DFT results

At the r²SCAN+rVV10 level, the 189Os Mössbauer effect in OsO4 (space group I-42m, #121) shows an Os isomer shift relative to a ¹⁸⁹Ir source of -3.62 mm/s.

According to r2SCAN, the 189Os Mössbauer effect in Gd6OsO12 (space group R-3, #148) has an Os isomer shift relative to a ¹⁸⁹Ir source of -0.91 mm/s.